DFT results

r2SCAN with HSE06 band edges predicts that a C_N center in orthorhombic Zr3O3N2 (Cmcm, no. 63) (remark: further charges may be stable) has a 0–0 transition energy for electron capture starting from charge state 0 of 2.70 eV, a Franck–Condon relaxation energy on electron trapping by the 0 charge state of 0.71 eV, an avg. phonon energy (e⁻ capture at q = 0) of 64 meV, a Huang–Rhys factor S (lower bound, electron capture, q = 0) of 11.1 and a free-to-bound emission peak (radiative electron capture, initial q = 0) of 1.99 eV.
r2SCAN with HSE06 band edges gives a V_O center in monoclinic AgHfO(AsO4) (C2/c, no. 15) (crystallographic site 4e, x/a = 0, y/b = 0.07, z/c = 0.25) (remark: further charges may be stable; The perfect crystal gains by a distortion that a defect or a carrier set off in another calculation, so it is probably unstable at 0 K, and these numbers are for the undistorted form) a ZPL position for hole capture by a center of charge +1 of 2.56 eV, an E_rel (h⁺ capture at q = +1) of 1.17 eV, an average vibrational quantum for hole capture by a center of charge +1 of 43 meV, a classical barrier for nonradiative hole capture in charge state +1 of 0.41 eV, a PL band maximum ħω_max for radiative capture of a VBM hole in charge state +1 of 1.38 eV and a photoluminescence linewidth at 300 K for recombination of a valence-band hole with the defect in charge state +1 of 0.64 eV.
r2SCAN with HSE06 band edges predicts that a N_O center in rhombohedral Li4TaNb3O12 (R3, no. 146) (9b (0.01, 0.38, 0.97)) has a 0–0 transition energy for electron capture starting from charge state 0 of 3.06 eV, a Franck–Condon relaxation energy on electron trapping by the 0 charge state of 1.24 eV, an avg. phonon energy (e⁻ capture at q = 0) of 62 meV, a Huang–Rhys factor S (lower bound, electron capture, q = 0) of 19.9, a classical electron capture barrier ΔEb (initial charge 0) of 0.67 eV and a free-to-bound emission peak (radiative electron capture, initial q = 0) of 1.82 eV.
r2SCAN with HSE06 band edges predicts that an Er_Li center in orthorhombic LiZn(CO3)(OH) (Pmn21, no. 31) (remark: further charges may be stable) has a ZPL position for hole capture by a center of charge +1 of 4.18 eV, an E_rel (h⁺ capture at q = +1) of 2.27 eV, an average vibrational quantum for hole capture by a center of charge +1 of 101 meV, a classical barrier for nonradiative hole capture in charge state +1 of 0.40 eV, a PL band maximum ħω_max for radiative capture of a VBM hole in charge state +1 of 1.91 eV and a photoluminescence linewidth at 300 K for recombination of a valence-band hole with the defect in charge state +1 of 1.15 eV.